Simulation summary

r2SCAN+rVV10 predicts that K2NpZr2S6 in #12 has an E above hull of 30 meV/atom, an E_coh of 5.24 eV/atom, an electronic DOS g(EF) of 0.39 per eV per atom, a bare Sommerfeld coefficient of 10.0 mJ/(mol K²), a density of 4.07 g/cm³ and a formation energy E_f calculated with spin–orbit coupling (SOC) of -1.844 eV/atom. r2SCAN predicts that Nb6CoAl2 in #189 has an E above hull of 93 meV/atom, an E_coh of 5.79 eV/atom, an electronic DOS g(EF) of 0.65 per eV per atom, a bare Sommerfeld coefficient of 13.68 mJ/(mol K²) and a density of 7.33 g/cm³. r2SCAN predicts that Zr2AsPS2 in #44 has an E above hull of 1 meV/atom, an E_coh of 5.37 eV/atom, an electronic DOS g(EF) of 0.17 per eV per atom, a bare Sommerfeld coefficient of 2.40 mJ/(mol K²) and a density of 5.21 g/cm³. r2SCAN predicts that ScAuGa2 in #123 has an E above hull of 52 meV/atom, an E_coh of 3.85 eV/atom, an electronic DOS g(EF) of 0.37 per eV per atom, a bare Sommerfeld coefficient of 3.48 mJ/(mol K²), a density of 9.14 g/cm³ and a formation energy E_f calculated with spin–orbit coupling (SOC) of -0.583 eV/atom. r2SCAN predicts that Pr8C8Cl5 in #14 has an E above hull of 0.0 meV/atom, an electronic DOS g(EF) of 0.25 per eV per atom, a bare Sommerfeld coefficient of 12.4 mJ/(mol K²) and a density of 5.34 g/cm³. r2SCAN gives Sr3Pd6Al2 in #229 an E above hull of 44 meV/atom, an E_coh of 4.10 eV/atom, an electronic DOS g(EF) of 0.40 per eV per atom, a bare Sommerfeld coefficient of 10.2 mJ/(mol K²) and a density of 6.87 g/cm³. r2SCAN+rVV10 predicts that Ba4AuS3 in Pmmm has an E above hull of 90 meV/atom, an E_coh of 4.68 eV/atom, an electronic DOS g(EF) of 0.51 per eV per atom, a bare Sommerfeld coefficient of 9.60 mJ/(mol K²), a density of 5.23 g/cm³ and a formation energy E_f calculated with spin–orbit coupling (SOC) of -1.937 eV/atom. r2SCAN predicts that CaScNi2As2 in #194 has an E above hull of 22 meV/atom, an E_coh of 4.50 eV/atom, an electronic DOS g(EF) of 0.39 per eV per atom, a bare Sommerfeld coefficient of 5.46 mJ/(mol K²) and a density of 5.70 g/cm³. r2SCAN predicts that CoNi6Al in P4/mmm has an E above hull of 14 meV/atom, an E_coh of 4.73 eV/atom, an electronic DOS g(EF) of 0.68 per eV per atom, a bare Sommerfeld coefficient of 12.80 mJ/(mol K²) and a density of 8.42 g/cm³. r2SCAN gives Y3Ru2Ge4 in #12 an E above hull of 3 meV/atom, an E_coh of 5.32 eV/atom, an electronic DOS g(EF) of 0.46 per eV per atom, a bare Sommerfeld coefficient of 9.72 mJ/(mol K²) and a density of 7.09 g/cm³. r2SCAN predicts that RbCuScS3 in Cmcm has an E above hull of 29 meV/atom, an E_coh of 4.33 eV/atom, an electronic DOS g(EF) of 0.50 per eV per atom, a bare Sommerfeld coefficient of 7.08 mJ/(mol K²) and a density of 3.50 g/cm³. r2SCAN predicts that CaLaIn2 in #123 has an E above hull of 18 meV/atom, an E_coh of 3.31 eV/atom, an electronic DOS g(EF) of 0.52 per eV per atom, a bare Sommerfeld coefficient of 4.88 mJ/(mol K²) and a density of 5.65 g/cm³. r2SCAN predicts that NbZn in P4/mmm has an E above hull of 67 meV/atom, an E_coh of 4.07 eV/atom, an electronic DOS g(EF) of 0.43 per eV per atom, a bare Sommerfeld coefficient of 2.04 mJ/(mol K²) and a density of 8.28 g/cm³. r2SCAN gives Sc2CrZrS6 in R3 an E above hull of 67 meV/atom, an E_coh of 5.26 eV/atom, an electronic DOS g(EF) of 0.30 per eV per atom, a bare Sommerfeld coefficient of 7.0 mJ/(mol K²) and a density of 3.44 g/cm³. r2SCAN+U+rVV10 predicts that Ag3MnBr6Cl2 in C2/m has an E above hull of 79 meV/atom, an electronic DOS g(EF) of 0.59 per eV per atom, a bare Sommerfeld coefficient of 16.8 mJ/(mol K²) and a density of 5.02 g/cm³. r2SCAN+rVV10 gives TlAmS2 in #166 an E above hull of 0.0 meV/atom, an E_coh of 4.24 eV/atom, an electronic DOS g(EF) of 0.45 per eV per atom, a bare Sommerfeld coefficient of 4.24 mJ/(mol K²), a density of 7.97 g/cm³ and a formation energy E_f calculated with spin–orbit coupling (SOC) of -1.452 eV/atom.